Simulation summary

DFT (r2SCAN) run on Ti3NiRh2Ga3 [P-62m] finished: electronic density of states at the Fermi level N(EF) = 0.21 per eV per atom
PBEsol+U run on 6H-perovskite Ba3YbRu2O9 finished: max. polar LO freq. = 731 cm-1
DFT (LDA) run on Hf2VIn [P4/mmm], +0.5% biaxial strain in the (001) plane finished: theoretical band-gap energy = 0.00 eV
DFT (r2SCAN) run on hexagonal Pd2Ge finished: combined compliance S11 + S12 (0 K) = 10.1 1/TPa, elastic compliance S13 at 0 K = -9.10 1/TPa, elastic compliance S33 at 0 K = 22.3 1/TPa
DFT (r2SCAN) run on SnP2 [Pa-3] finished: interband contribution to ε2 at 0.5 eV = 13, interband contribution to ε2 at 0.75 eV = 15, interband contribution to ε2 at 1 eV = 15, interband contribution to ε2 at 1.25 eV = 12, interband contribution to ε2 at 1.5 eV = 10, interband contribution to ε2 at 2 eV = 19
DFT (r2SCAN) run on Y5Ag4Al [P4/mmm] finished: plasma energy = 3.62 eV, Fermi velocity vF (rms) = 4.70 ×10⁵ m/s, ρ0λ product = 18.7 ×10⁻¹⁶ Ω m², plasma frequency along the direction where it is lowest = 2.47 eV, max. plasma freq. = 4.08 eV, ρ × λ (best axis) = 15.3 ×10⁻¹⁶ Ω m²
DFT (r2SCAN) run on Er3Si5(0001)/Si(111) interface with P substituted for Si, 1.3×10¹⁴ per cm² (remark: a lone dopant may differ; an idealized interface; this method failed its lab check) finished: n-type Schottky barrier height = 0.11 eV, Schottky barrier height for holes = 0.67 eV
DFT (r2SCAN) run on TbAgAs2 [Pnma] finished: unscreened Drude plasma energy = 2.47 eV, smallest principal value of unscreened ħω_p = 0.77 eV, energy of the lowest plasmon mode = 15.24 eV, solar energy absorption of an opaque layer = 51 %, visible transmittance T_vis at a film thickness of 10 nm = 22 %, width of the hyperbolic region = 0.00 eV
r²SCAN+rVV10 run on WMoSe2S2 [P3m1], at 300 K finished: frequency at which the normalised accumulated lattice thermal conductivity for 100 nm crystallites reaches 50% = 103 cm-1, frequency at which the normalised accumulated lattice thermal conductivity for 100 nm crystallites reaches 90% = 158 cm-1
hybrid DFT (HSE06) run on CaFe4(PO4)4 [P1] finished: maximum absolute local magnetic moment on Fe (atomic-sphere integration) = 3.89 Bohr magnetons, maximum absolute local magnetic moment on O (atomic-sphere integration) = 0.12 Bohr magnetons
DFT-PBEsol run on wurtzite-stannite Cu2HgGeS4 finished: ΔEf = -0.35 eV per atom
r²SCAN+rVV10 run on Na2ReCl6 [R-3] finished: dE_g/dP = -89.3 meV/GPa, theoretical slope of Eg versus the natural logarithm of volume = 1.35 eV, theoretical volume deformation potential of the minimum direct band gap = 0.95 eV, d ln μ/d ln V of the magnetic moment μ = 0.06, incompressibility K = 15.1 GPa
r²SCAN+U run on NaLaNiWO6(001) surface [P21/m], outermost layer a half-occupied layer of Na2O2, subsurface WO2 finished: onset of empty surface states below the bulk CB edge = 0.38 eV, tensile surface stress τ averaged over in-plane directions = 1.2 N/m
hybrid DFT (HSE06) run on A15 Cr3Ir, substitutional Mo impurity at the Ir site (Mo(Ir)), 1 in 8 (remark: doubtful: it includes the strain energy of another functional's geometry) finished: energy of substitution = 0.66 eV
r²SCAN shifted to the HSE06 gap run on LiCa2InGe2 [Pnma] finished: refractive index n along [100] at λ = 589 nm = 5.65, index of refraction along b at a wavelength of 589 nm = 5.27, index of refraction along c at a wavelength of 589 nm = 4.67
DFT (r2SCAN) run on GdCu2ScO2Se2 [P4mm] finished: EFG tensor eigenvalue Vzz for Gd = 7.84 ×10²¹ V/m², quadrupole asymmetry parameter for gadolinium = 0.00, magnitude of e²qQ/h at the Gd site = 241 MHz, max. NQR freq. (Gd) = 120 MHz, EFG tensor eigenvalue Vzz for Cu = 1.41 ×10²¹ V/m², quadrupole asymmetry parameter for copper = 0.19
hybrid DFT (HSE06) run on Li4GaIrO6 [C2] finished: theoretical band-gap energy = 1.41 eV
DFT (r2SCAN) run on LaNi2As2 [P4/nmm] finished: net magnetization = 0.00 μB per atom
SOGGA run on plutonium(III) chloride (PuCl3) [P63/m] finished: largest atomic spin magnetic moment = 4.998 Bohr magnetons
hybrid DFT (HSE06) run on Cd4Te3S [Pmm2], Te antisite on the Cd site (Te(Cd)), site 1a at 0 0 0 finished: ε(2+/+) − Ev = 0.29 eV, Ec − ε(2+/+) = 1.06 eV, ε(+/0) − Ev = 0.55 eV, Ec − ε(+/0) = 0.80 eV
r²SCAN+rVV10 run on C5H6BiCl4N [Cc] finished: N 2p orbital occupancy per atom = 3.5, N 2p-band center vs. VBM (occupied states) = -7.04 eV, H 1s orbital occupancy per atom = 0.7, H 1s-band center vs. VBM (occupied states) = -6.16 eV, Bi 6s orbital occupancy per atom = 2.0, Bi 6s-band center vs. VBM (occupied states) = -8.81 eV
r²SCAN + spin-orbit coupling run on Cu2GaBSe4 [I-4] finished: carrier concentration n = p in the undoped material at 900 K = 1.8e+16 cm^-3
DFT (r2SCAN) run on matlockite-type barium hydride chloride finished: shear modulus = 19.2 GPa, modulus of elasticity in tension = 48.9 GPa, lateral contraction ratio ν = 0.27, D_calc = 4.12 g/cm³, incompressibility K = 35.6 GPa, universal anisotropy index (5G_V/GR + KV/KR − 6) = 0.25 [observed: density = 4.15 g/cm³ (PbFCl type)]
r²SCAN+rVV10 run on Cd4SeS3 [R3m] finished: splitting of the top two valence bands = 0.00 eV
DFT (LDA) run on LiMgGaO3 [Imm2] finished: theoretical Eg (direct) = 3.432 eV
r²SCAN+rVV10 run on glassy B50N50 (mass density 2.735 g cm⁻³) (remark: a learned potential made the glass; this method failed its lab check; its conductivities tend to be low) finished: Allen-Feldman thermal conductivity at 100 K = 0.455 W/mK, Allen-Feldman thermal conductivity at 150 K = 0.843 W/mK, Allen-Feldman thermal conductivity at 200 K = 1.24 W/mK, Allen-Feldman thermal conductivity at 250 K = 1.61 W/mK, Allen-Feldman thermal conductivity at 400 K = 2.42 W/mK, Allen-Feldman thermal conductivity at 500 K = 2.75 W/mK
r²SCAN+rVV10 with HSE06 band edges run on tungstenite (tungsten disulphide) [P63/mmc], Co in an interstitial position (Co(i)) finished: zero-phonon line for hole capture in charge state -1 = 0.89 eV, structural relaxation energy after a defect of charge -1 captures a hole = 0.10 eV, mean phonon energy ħω for hole capture at q = -1 = 37 meV, lower-bound Huang-Rhys factor for capture of a hole by the defect with charge -1 = 2.6, classical hole capture barrier from the configuration coordinate diagram (initial charge -1) = 1.61 eV, emission maximum assuming radiative hole capture by a center of charge -1 = 0.79 eV
DFT (LDA) run on SrGaTlS4 [P4/nbm] finished: average electron effective mass = 0.28 m_e
DFT (r2SCAN) run on CuTiSnS4 [Imma] finished: Sn 5p orbital occupancy per atom = 1.9, S 3p orbital occupancy per atom = 4.7, S 3p-band center vs. EF (occupied states) = -3.90 eV
DFT (r2SCAN) run on LaRu3B2 [P6/mmm] finished: r.m.s. amplitude of thermal vibration of La along the c-axis at T = 298 K = 0.068 Å, rms displacement of La perpendicular to c at 298 K = 0.126 Å, r.m.s. amplitude of thermal vibration of Ru along the c-axis at T = 298 K = 0.068 Å, rms displacement of Ru perpendicular to c at 298 K = 0.063 Å, r.m.s. amplitude of thermal vibration of B along the c-axis at T = 298 K = 0.068 Å, rms displacement of B perpendicular to c at 298 K = 0.079 Å
DFT (r2SCAN) run on KEuCr2O8 [C2/m] finished: C44 = 15.3 GPa, C55 = 9.3 GPa, C66 = 7.1 GPa, C15 = -5.8 GPa, C25 = -5.7 GPa, C35 = -2.2 GPa
r²SCAN+rVV10 run on LaTeBr [Pnma] finished: ΔEf = -2.08 eV per atom